First-principles data

We ran r²SCAN on SrFe4Sb12 in Im-3 and found that its field gradient Vzz (Sr) is 0.00 ×10²¹ V/m², its field gradient Vzz (Fe) is 4.48 ×10²¹ V/m², its field gradient's asymmetry (Fe) is 0.00, its field gradient Vzz (Sb) is -17.6 ×10²¹ V/m², its field gradient's asymmetry (Sb) is 0.40 and its quadrupole coupling size (Sb) is 231 MHz.
We ran r²SCAN on V3Ni2Rh3 in Pmmm and found that its field gradient Vzz (Ni) is 0.65 ×10²¹ V/m², its field gradient's asymmetry (Ni) is 0.76, its quadrupole coupling size (Ni) is 2.54 MHz and its highest NQR line (Ni) is 1.39 MHz.